At the r2SCAN+rVV10 with HSE06 band edges level, the cubic BeSe(111)A/α-SrTa2O6(101) interface shows a valence offset (film less substrate) of 2.28 eV and a conduction offset (film less substrate) of 0.813 eV.